Q: What does SevenNet-l3i5 (machine-learned potential) give for CaAlSi (space group I41md)?
A: The lowest zone-center optical phonon frequency (negative if imaginary) is 82.48 cm⁻¹.

Q: What does DFT (PBEsol) give for GaB3As3Bi (space group P3m1)?
A: The lowest zone-center optical phonon frequency (negative if imaginary) is 55.10 cm⁻¹.